We ran LDA on BaNiO2 (Cmcm) and found that its unit cell volume (16 atoms) is 236.2 Å³ and its volume per atom is 14.77 Å³.
When HfZrO4 (HZO) (I-4m2, No. 119) is calculated with PBEsol, the unit cell volume (12 atoms) is 168.7 Å³.